CaZnSi$_{2}$O$_{6}$ clinopyroxene | r2SCAN | formation energy: -2.87 eV/atom
Li$_{7}$NpSe$_{6}$ (space group R3) | r2SCAN | energy above the convex hull: 70 meV atom⁻¹ | E$_{coh}$ per atom: 3.55 eV/atom | theoretical density: 4.21 g/cm3 | DFT+SOC formation energy: -1.370 eV/atom
glassy As$_{28}$Ge$_{26}$Se$_{28}$Te$_{18}$ | r2SCAN+rVV10 (remark: a learned potential made the glass; this method failed its lab check; its conductivities tend to be low) | Allen-Feldman thermal conductivity at 100 K: 0.133 W/(m·K) | Allen-Feldman thermal conductivity at 150 K: 0.141 W/(m·K) | Allen-Feldman thermal conductivity at 200 K: 0.144 W/(m·K) | Allen-Feldman thermal conductivity at 250 K: 0.145 W/(m·K) | Allen-Feldman thermal conductivity at 400 K: 0.147 W/(m·K) | Allen-Feldman thermal conductivity at 500 K: 0.148 W/(m·K)
Bi2TeS2 (space group R3m), Pb on Bi's site, site 3a at 0 0 0.21 | r2SCAN+rVV10 with HSE06 band edges | trap level E$_{t}$ − E$_{v}$ (+3/−1): 0.13 eV | trap depth E$_{c}$ − E$_{t}$ (+3/−1): 1.03 eV
Mg2Ag4Zn (space group Cmmm) | r2SCAN | average volume of magnesium atoms by Bader partitioning: 7.2 Å3 | average volume of silver atoms by Bader partitioning: 24.8 Å3 | average volume of zinc atoms by Bader partitioning: 15.8 Å3
C$_{12}$H$_{32}$S$_{2}$Si$_{4}$ (space group P$\bar{1}$) | r2SCAN+rVV10 | normalized first moment of the occupied S 3p projected density of states about the VBM: -2.71 eV
RbSmP4O12 (space group C2/c) | r2SCAN | mean Rb on-site force constant: 34 N/m | mean Sm on-site force constant: 220 N/m | mean P on-site force constant: 1035 N/m | mean O on-site force constant: 387 N/m
YBi(BO$_{3}$)$_{2}$ (space group R$\bar{3}$) | r2SCAN | C$_{15}$: -1.8 GPa